Simulation summary

r2SCAN+rVV10 run on MoIn7Ga8Sb16 [I-42m] finished: volume per atom = 31 Å^3/atom
HSE06 run on UAuCu4 [F-43m], +2.4% strain along [001], no Poisson relaxation (remark: not the ground state) finished: net magnetization = 0.4 μ_B/atom